formula  space group  method  remark  result
Ca2Pt3Sn5  Pnma  DFT (r2SCAN)  -  unit cell volume 880.8 Å³; number of formula units Z 4
ZnPb$_2$SSe$_2$  Cm  DFT (PBE)  -  unit-cell volume 344.3 Å³; number of atoms in the cell 12; volume per atom 28.69 Å³
Al$_4$CuRh  I422  PET-OMat-S (machine-learned potential)  -  cell volume 184.8 Å³; number of formula units Z 2
AlAu$_6$V$_2$C  P2/m  DFT (r2SCAN)  -  unit-cell volume (Z = 2) 305.4 Å³; volume per atom 15.27 Å³
ZrAgRbF$_6$  P312  DFT-LDA  doubtful: it relaxed to a cell whose proportions differ from the given one's by over 8%  unit cell volume (9 atoms) 153.9 Å³; volume per atom 17.09 Å³
ScTaBi2Cl2  P2/m  PBE+D3(BJ)  -  cell volume (Z = 1) 144.6 Å³
Zr$_4$RaS$_8$  R$\bar{3}$m  DFT (r2SCAN)  -  volume of the unit cell (hexagonal axes, 39 atoms) 1092 Å³; volume per atom 28.00 Å³
WV$_2$O$_8$  Cm  r²SCAN+U  -  conventional cell volume (Z = 2) 285.3 Å³
MnMo$_5$  P4/mmm  DFT (r2SCAN)  -  unit cell volume 91.50 Å³; number of formula units Z 1
ZnIn2GeN4  I-42m  hybrid DFT (HSE06)  -  volume of the unit cell (Z = 2) 213.4 Å³
In$_2$Hf$_5$N$_3$  R$\bar{3}$m  vdW-DF2  -  unit cell volume (hexagonal axes, Z = 3) 503.8 Å³; volume per atom 16.79 Å³
Zr$_3$SiC  Pm$\bar{3}$m  DFT (r2SCAN)  -  unit-cell volume (5 atoms) 88.95 Å³; volume per atom 17.79 Å³
IrZnSbSeS  Pca2$_1$  r²SCAN+rVV10  -  conventional cell volume (40 atoms) 782.8 Å³
GaIn$_4$Mg$_4$  Cm  MACE-MPA-0 (machine-learned potential)  -  unit cell volume 421.2 Å³; number of formula units Z 2
AuNiTaTi  P4mm  SevenNet-l3i5 (machine-learned potential)  -  cell volume V 64.01 Å³; number of formula units Z 1; volume per atom 16.00 Å³
InGa2BSb4  P3m1  PET-OMat-S (machine-learned potential)  -  unit-cell volume (Z = 1) 228.1 Å³; volume per atom 28.51 Å³